compound & space group & case & functional & remark & result \\
\hline
KBi$_{3}$O$_{4}$Cl$_{2}$ & Amm2, #38 & - & hybrid DFT (HSE06) & - & theoretical least direct gap 3.70 eV; theoretical band gap with spin-orbit coupling 3.15 eV; theoretical least direct gap with spin-orbit coupling 3.43 eV \\
Ba$_{2}$Ga$_{5}$Al$_{3}$ & Ibam, #72 & - & DFT (r2SCAN) & - & resistivity times mean free path along worst axis 53.4 ×10⁻¹⁶ Ω m² \\
CaNiH$_{4}$ & Cmcm, #63 & - & DFT (r2SCAN) & - & formation energy -0.44 eV per atom \\
AgZn2GaTe4 & I-42m & holes & HSE06+SOC & - & Seebeck coefficient at 900 K (doping 1e+18 per cm³) 608 μV/K; Seebeck coefficient at 900 K (doping 1e+19 per cm³) 411 μV/K; Seebeck coefficient at 900 K (doping 1e+20 per cm³) 223 μV/K; Seebeck coefficient at 900 K (doping 1e+21 per cm³) 85 μV/K \\
PtCoO$_{2}$(01$\bar{1}$2) deposited on MgB$_{2}$(10$\bar{1}$1) & - & - & r²SCAN+rVV10 & - & work of separation 2.40 J/m²; shortest distance across 1.46 Å; contact potential 1.40 eV \\
Y$_{4}$Ni$_{13}$C$_{4}$ & Cmmm, #65 & - & DFT (r2SCAN) & - & bulk modulus 170 GPa \\
FePt$_{6}$Pd & Pmm2, #25 & - & OFR2 & doubtful: it includes the strain energy of another functional's geometry & formation energy -0.04 eV per atom \\
ZrNi$_{3}$(0001) deposited on α-W(110) & - & - & r²SCAN+rVV10 & - & work of separation 4.80 J/m²; shortest distance across 2.42 Å; contact potential -0.295 eV \\
TlCdSbCl6 & P312 & - & DFT-PBEsol & - & theoretical band gap 2.91 eV \\
Nb$_{2}$AlC(0001) deposited on hexagonal GaN(11$\bar{2}$0), fit 4 & - & - & r²SCAN+rVV10 & this method failed a lab check: work of separation & work of separation 3.29 J/m² \\
Hf$_{2}$PSe & R3m, #160 & - & DFT (r2SCAN) & - & shear modulus 62.0 GPa; Young's modulus 160 GPa; Poisson ratio 0.29; density 10.3 g/cm³; hydrostatic bulk modulus 129 GPa; universal anisotropy index 0.60 \\
Ru2MnSi & P4/mmm & - & DFT (r2SCAN) & - & interband ε2 (3 eV) 20; interband ε2 (5 eV) 11 \\
MgCdGe$_{2}$Bi$_{3}$As & P1, #1 & - & PET-OMat-S (machine-learned potential) & - & formation energy 0.07 eV per atom \\
CaAgSb & P6$_{3}$/mmc, #194 & - & r²SCAN+rVV10 & - & permittivity at 633 nm (ε1) 29; permittivity at 633 nm (ε2) 12 \\
Cs$_{2}$PbO$_{2}$ & P$\bar{1}$, #2 & - & r²SCAN+rVV10 & - & mean on site force constant (Cs) 40 N/m; mean on site force constant (Pb) 204 N/m; mean on site force constant (O) 100 N/m \\
BaHgSbH & P3m1, #156 & - & r²SCAN+rVV10 & - & energy above hull 0.0 meV/atom; cohesive energy 2.71 eV/atom; density 7.52 g/cm³; formation energy with spin-orbit coupling -0.705 eV/atom \\
α-Al2O3 & R-3c & Ga on Al's site next to Mg on Al's site & DFT (r2SCAN) & - & transition level above valence band (+1/0) -0.10 eV; transition level above valence band (0/-1) 0.20 eV \\
Ta2VRu5B2 & P4/mbm & - & DFT (r2SCAN) & - & shear modulus 170 GPa; Young's modulus 429 GPa; Poisson ratio 0.27; density 12.3 g/cm³; hydrostatic bulk modulus 305 GPa; universal anisotropy index 0.05 \\
Hg$_{2}$Ge$_{2}$AsP$_{3}$ & C2, #5 & - & HSE06+SOC & - & undoped conductivity over relaxation time (300 K) 5e-05 ×10¹⁸ per Ω m s; undoped conductivity over relaxation time (600 K) 0.019 ×10¹⁸ per Ω m s; undoped conductivity over relaxation time (900 K) 0.18 ×10¹⁸ per Ω m s \\
TbYbS$_{3}$ & Cmcm, #63 & - & hybrid DFT (HSE06) & 4f levels left out & theoretical least direct gap 1.69 eV \\
rock salt cesium bromide & Fm$\bar{3}$m, #225 & free holes & HSE06+SOC & - & Seebeck coefficient at 900 K (doping 1e+18 per cm³) 862 μV/K; Seebeck coefficient at 900 K (doping 1e+19 per cm³) 664 μV/K; Seebeck coefficient at 900 K (doping 1e+20 per cm³) 465 μV/K; Seebeck coefficient at 900 K (doping 1e+21 per cm³) 268 μV/K \\
Sr$_{16}$Ca$_{7}$AlW$_{7}$SbO$_{48}$ & P1, #1 & - & r²SCANh & - & electronic permittivity 3.80; lowest optical vibration at Γ 64 cm⁻¹; highest vibration at Γ, with the longitudinal shift 851 cm⁻¹ \\
Hf6C4P & Cmcm & - & DFT (r2SCAN) & - & formation energy -1.12 eV per atom \\
NaMnP & P4/nmm, #129 & - & DFT (r2SCAN) & - & mean spins with what they induce (Mn) 4.35 μB \\